1. CaSb3 (space group C2/m), neutral O interstitial, 32-atom cell, Sb-rich: LDA (remark: doubtful: it includes the strain energy of another functional's geometry) E_form -3.10 eV